Holes in rock-salt cadmium(II) oxide was studied in r²SCAN + SOC (remark: The undoped crystal's own electrons and holes change the coefficient by 10 μV/K or more up to 10¹⁹ per cm³ at 300 K, up to 10²⁰ at 600 K and up to 10²¹ at 900 K, and the second set's often at heavier doping and lower temperature too. Those values, of which some even have their sign reversed, hang on the gap, and on giving electrons and holes the same relaxation time. r2SCAN usually makes a gap too narrow. HSE06 gives these bands a gap of 0.88 eV), where its thermoelectric power at 600 K and a carrier density of 1e+18 cm⁻³ equals -8 uV/K, its thermoelectric power at 600 K and a carrier density of 1e+19 cm⁻³ equals 30 uV/K, its thermoelectric power at 600 K and a carrier density of 1e+20 cm⁻³ equals 284 uV/K and its thermoelectric power at 600 K and a carrier density of 1e+21 cm⁻³ equals 252 uV/K.

Within HSE06 + SOC, holes in trigonal Cs1 Cu3 O2 [P3̄m1] is found to have a thermoelectric power at 600 K and a carrier density of 1e+18 cm⁻³ of 691 uV/K, a thermoelectric power at 600 K and a carrier density of 1e+19 cm⁻³ of 494 uV/K, a thermoelectric power at 600 K and a carrier density of 1e+20 cm⁻³ of 301 uV/K and a thermoelectric power at 600 K and a carrier density of 1e+21 cm⁻³ of 129 uV/K.

Electrons in Ag2ZnO4 [I41/a] was studied in r²SCAN + SOC (remark: The undoped crystal's own electrons and holes change the coefficient by 10 μV/K or more up to 10¹⁹ per cm³ at 900 K, and the second set's often at heavier doping and lower temperature too. Those values hang on the gap, and on giving electrons and holes the same relaxation time. r2SCAN usually makes a gap too narrow. HSE06 gives these bands a gap of 2.18 eV), where its thermoelectric power at 600 K and a carrier density of 1e+18 cm⁻³ equals -781 uV/K, its thermoelectric power at 600 K and a carrier density of 1e+19 cm⁻³ equals -588 uV/K, its thermoelectric power at 600 K and a carrier density of 1e+20 cm⁻³ equals -390 uV/K and its thermoelectric power at 600 K and a carrier density of 1e+21 cm⁻³ equals -193 uV/K.

Within r²SCAN + SOC, holes in cubic Ba2 Mg1 O6 Se1 [Fm3̄m] is found to have a thermoelectric power at 600 K and a carrier density of 1e+18 cm⁻³ of 822 uV/K, a thermoelectric power at 600 K and a carrier density of 1e+19 cm⁻³ of 623 uV/K, a thermoelectric power at 600 K and a carrier density of 1e+20 cm⁻³ of 425 uV/K and a thermoelectric power at 600 K and a carrier density of 1e+21 cm⁻³ of 228 uV/K.